We ran DFT-r2SCAN on Cs3CmF6 in P2_1/c, no. 14 and found that its E_hull is 18 meV atom⁻¹, its E_coh is 4.55 eV per atom, its volumetric mass density is 5.08 g cm⁻³, its M_tot is 7 μB per formula unit and its formation energy per atom including spin-orbit coupling is -3.428 eV per atom.

When Fe1 Ni5 in P4/mmm, no. 123 is calculated with PET-OMat-S (machine-learned potential), the C44 is 123.3 GPa, the isotropic Poisson ratio (VRH) is 0.292, the polycrystalline longitudinal elastic wave velocity vl is 5.840 km s⁻¹, the shear sound speed (polycrystalline) is 3.163 km s⁻¹ and the Debye characteristic temperature from elastic data is 473.9 K.

When cubic perovskite BaRuO3 (at 300 K) is calculated with DFT-r2SCAN, the phonon frequency below which 50% of the heat is carried for a grain size of 100 nm is 151 cm^-1 and the phonon frequency below which 90% of the heat is carried for a grain size of 100 nm is 298 cm^-1.

When amorphous Si23Ag20S57 is calculated with r2SCAN+rVV10 (remark: a learned potential made the glass), the mean Born charge of Ag is 1.04 e, the mean Born charge of S is -1.48 e and the mean Born charge of Si is 2.75 e.

We ran DFT-HSE06 on the point defect Vac(O)^0 (3-fold site) in O8 Si1 Sr1 V2 in P-3, no. 147 (36-atom cell) (remark: doubtful) and found that its calculated widest band gap in the vicinity of the Fermi level is 2.475 eV.

When Al1 Sc1 Ti1 Zr1 in P4/nmm, no. 129 is calculated with PBEsol+DMFT, the largest paramagnetic-state d-shell local moment at long times is 0.176 μ_B, the maximum short-time (τ = 0) d-shell moment is 1.647 μ_B and the quasiparticle mass enhancement is 1.091.

When Fd-3m PrPt2(111) on Cmcm Al2TiO5(010) is calculated with r2SCAN+rVV10, the smallest cross-interface atomic separation is 2.09 Å and the interfacial dipole is -0.79 eV.

When La1 Rh4 Sn1 in F-43m, no. 216 is calculated with DFT-r2SCAN, the ε2^inter(3 eV) is 11 and the ε2^inter(5 eV) is 11.